Q: What does derived from AMSET without the carriers' screening of phonons (r²SCAN's bands fitted to HSE06's, with spin-orbit coupling), and from the phonons' Boltzmann equation (r²SCAN) give for Zn5Se4S [I-4] (temperature: 300)?
A: The maximum p-type thermoelectric figure of merit at 900 K (κL scaled from 300 K) is 0.235.